First-principles data

Sr2SnZrS2O4 (space group I4/m) | DFT-LDA | unit-cell volume (20 atoms): 326.1 Å³ | volume per atom: 16.30 Å³
In4Ga2As3Sb3 (space group Amm2) | DFT (PBEsol) | unit-cell volume (24 atoms): 574.5 Å³
NaCuZrS3 (space group Pnma) | r2SCAN meta-GGA | unit-cell volume (24 atoms): 469.9 Å³ | volume per atom: 19.58 Å³
GaMoTe2 (space group P-1) | r2SCAN+rVV10 | unit-cell volume: 394.7 Å³ | number of formula units Z: 4
Tl2HgSnS4 (space group I-42m) | r2SCAN meta-GGA | unit-cell volume: 422.1 Å³ | number of formula units Z: 2 | volume per atom: 26.38 Å³
szomolnokite (FeSO4·H2O) (space group C2/c) | r2SCAN0 | unit-cell volume: 362.9 Å³ | number of formula units Z: 4
MgZrRu4 (space group F-43m) | HSE06 hybrid DFT | unit-cell volume: 377.5 Å³ | number of formula units Z: 4
YCd3 (space group Cmcm) | r2SCAN meta-GGA | unit-cell volume: 373.1 Å³ | number of formula units Z: 4 | volume per atom: 23.32 Å³
CoNiSi2 (space group Pmc21) | DFT (PBEsol) | unit-cell volume (Z = 2): 92.73 Å³
Ba3Si4C2 (space group I4/mcm) | r2SCAN+rVV10 | unit-cell volume: 959.0 Å³ | number of formula units Z: 4
Sr2ZrSnO6 (space group P4/mmm) | WC | unit-cell volume (Z = 1): 139.0 Å³
Cu2GaAlSe4 (space group I-4) | r2SCAN meta-GGA | unit-cell volume: 346.7 Å³ | number of formula units Z: 2
Rh14CuAl (space group P4/mmm) | r2SCAN meta-GGA | unit-cell volume: 217.8 Å³ | number of formula units Z: 1 | volume per atom: 13.61 Å³
1T-PdTe2 | r2SCAN meta-GGA | unit-cell volume (3 atoms): 75.33 Å³
BaPbSnBiO6 (space group F-43m) | r2SCAN meta-GGA | unit-cell volume: 608.3 Å³ | number of atoms in the cell: 40
Cs2CoO3 (space group C2/m) | r2SCAN meta-GGA | unit-cell volume: 524.9 Å³ | number of formula units Z: 4